Formula & Functional & Remark & Result \\
\hline
BN(0001) [P6$_3$/mmc]/GaF$_3$(0001) [R-3c] junction & r2SCAN+rVV10 & - & work of separation 0.106 J m-2; closest atomic contact across the interface 2.64 angstrom; interfacial dipole -0.0960 eV \\
V$_2$AlC(10-10) [P6$_3$/mmc]/CaTe(100) [Fm-3m] junction & r2SCAN+rVV10 & this method failed a lab check: work of separation & work of separation 0.773 J m-2 \\
SnTe(100) [Fm-3m]/Mg$_2$PN$_3$(100) [Cmc2$_1$] junction & r2SCAN+rVV10 & - & work of separation 0.61 J m-2; closest atomic contact across the interface 2.25 angstrom; interfacial dipole 1.26 eV \\
MoO$_3$(100) [Pnma]/Zr$_2$N$_2$S(0001) [P6$_3$/mmc] junction & r2SCAN+rVV10 & - & work of separation 0.435 J m-2; closest atomic contact across the interface 2.26 angstrom; interfacial dipole 1.46 eV \\
Ge(110) [Fd-3m]/Ca$_3$SnO(110) [Pm-3m] junction & r2SCAN+rVV10 & - & work of separation 1.63 J m-2; closest atomic contact across the interface 2.57 angstrom; interfacial dipole 2.48 eV \\
Cmc21 SrBi2Ta2O9(100) on Fd-3m MgIn2S4(100) & r2SCAN+rVV10 & - & work of separation 1.19 J m-2; closest atomic contact across the interface 1.93 angstrom; interfacial dipole -0.445 eV \\
CuSe$_2$(010) [Pnnm]/Hf$_5$Te$_4$(110) [I4/m] junction & r2SCAN+rVV10 & - & work of separation 1.19 J m-2; closest atomic contact across the interface 2.57 angstrom; CPD 1.77 eV \\
As$_2$Se$_3$(010) [P2$_1$/c]/Sc$_2$Te$_3$(001) [Fddd] junction & r2SCAN+rVV10 & - & work of separation 0.43 J m-2; closest atomic contact across the interface 2.94 angstrom; interfacial dipole -0.58 eV \\
CuAu(101) in contact with HfO$_2$(101) (tetragonal zirconia structure) & r2SCAN+rVV10 & this method failed a lab check: a work of adhesion's change between two substrates & work of separation 0.830 J m-2; metal–substrate work of adhesion W$_a$ (not exceeding 2σ_metal) 0.835 J m-2; angle of contact 114 degrees \\
Au(001) in contact with BaO(110) (rock salt structure) & r2SCAN+rVV10 & this method failed a lab check: a work of adhesion's change between two substrates & work of separation 1.04 J m-2; metal–substrate work of adhesion W$_a$ (not exceeding 2σ_metal) 1.04 J m-2; angle of contact 104 degrees \\
P212121 GeF2(100) on I-42m Cu2ZnGeS4(001) & r2SCAN+rVV10 & - & work of separation 0.26 J m-2; closest atomic contact across the interface 2.38 angstrom; interfacial dipole -0.60 eV \\
P63/mmc Cr2AlC(0001) on I-42d CuGaTe2(110) & r2SCAN+rVV10 & this method failed a lab check: work of separation & work of separation 2.48 J m-2 \\
P-6m2 InSe(0001) on P42/nmc ZrO2(101) & r2SCAN+rVV10 & - & work of separation 0.288 J m-2; closest atomic contact across the interface 3.13 angstrom; interfacial dipole 0.00722 eV \\
YSb(100) [Fm-3m]/Co$_2$FeAl(100) [Fm-3m] junction & r2SCAN+rVV10 & - & work of separation 2.29 J m-2; closest atomic contact across the interface 2.45 angstrom; CPD -0.11 eV \\
CoSi$_2$(111) [Fm-3m]/Y$_2$SiO$_5$(20-1) [C2/c] junction & r2SCAN+rVV10 & this method failed a lab check: work of separation & work of separation 1.28 J m-2 \\
C2/m Al2O3(100) on Pnma SrHfO3(010) & r2SCAN+rVV10 & - & work of separation 2.12 J m-2; closest atomic contact across the interface 1.93 angstrom; interfacial dipole 1.20 eV \\